Computed values

r²SCAN run on BaTaN2 (space group Cmce, No. 64) finished: cell volume per atom = 18.8 Å³ per atom
r²SCAN run on W4Mo3 (space group C2/m, No. 12) finished: PDOS(E_F) of tungsten 5d orbitals per eV per atom of W = 0.37, PDOS(E_F) of molybdenum 4d orbitals per eV per atom of Mo = 0.45
r²SCAN+rVV10 run on Rb2PdIBr3 (space group Amm2, No. 38) finished: hole eff. mass (a direction) = 1.0 m_0
r²SCAN with HSE06 band edges run on AgCa–a-Al2O3 interface (remark: a learned potential made the glass; doubtful) finished: p-type Schottky barrier = 5.003 eV
HSE06+BSE run on GaSF (space group R3m, No. 160) finished: E_b (lowest direct exciton) = 0.434 eV, photon energy of the first optically allowed exciton resonance = 4.191 eV, n at 589 nm including e–h interaction = 2.221
MACE-MPA-0+D3(BJ) (machine-learned potential) run on Na2Al2OSe3 (space group C2, No. 5) finished: lowest zone-center optical phonon frequency (negative if imaginary) = 67.80 cm^-1
r²SCAN run on Sc5Sb2As2 (space group Cmce, No. 64) finished: (ρλ)_max (worst transport axis) = 42.2 ×10⁻¹⁶ Ω m², current spin polarisation P = 26 %
r²SCAN+U+rVV10 run on CsAgV2Cl8 (space group P-3, No. 147) finished: density of states effective mass for electrons = 13 m_0, conduction-band effective DOS at 300 K = 1.1e+21 cm^-3, energy difference from the first conduction band to the next with the same spin = 0.01 eV, energy distance to the bottom of the conduction band of opposite spin = 0.83 eV, effective mass of holes = 6.6 m_0, DOS effective mass m*_DOS (holes) = 10 m_0